DFT results

compound; space group; theory; result
Fe3CoNi4; P4/mmm; PBEsol; "unit cell volume 85.30 Å³; number of formula units Z 1"
Al1 O1 P1 Zn1; Pca2_1; PBEsol; "conventional cell volume 245.9 Å³; number of formula units Z 4; volume per atom 15.37 Å³"
Ge1 Mo1 Si3 W1; Amm2; r2SCAN; unit cell volume (12 atoms) 165.8 Å³
As3 Ga1 In5 P3; Cm; r2SCAN; "cell volume V 626.0 Å³; number of formula units Z 2; volume per atom 26.08 Å³"